According to r2SCAN+U, MnTiV4O12 (C2) has a Weiss constant θ of 11 K.